Simulation summary

When NbPbF6 [Fm-3m, #225] is calculated with PET-MAD-S 1.6 (machine-learned potential), the unit cell volume is 702.2 Å³ and the number of formula units Z is 4.

When HfV2Mn [Immm] is calculated with PBEsol, the unit cell volume is 112.9 Å³ and the number of formula units Z is 2.